First-principles data

Within r²SCAN+rVV10, Ag1 Bi7 Sb24 Se48 in Cm is found to have a cell volume V (Z = 2) of 4536 Å³ and a volume per atom of 28.35 Å³.
Within optB88-vdW, Cu4 Rh1 Ti1 in F-43m is found to have a cell volume V (24 atoms) of 308.8 Å³.